crystal & symmetry & theory & remark & result \\
\hline
CaCoNiPb2 & P42/mmc, no. 131 & HSE & another spin order may be lower & magnetic moment 1.78 μB/formula unit \\
C15 LaRh2 & - & r²SCAN & - & total magnetic moment per formula unit 0.00 μB \\
LuV4Co3O12 & C2/m, no. 12 & PBE+U & another spin order may be lower & magnetic moment 2.0 μB/formula unit \\
Li3AuS2 & Ibam, no. 72 & r2SCAN+rVV10 & - & net magnetic moment 0.00 μB per formula unit \\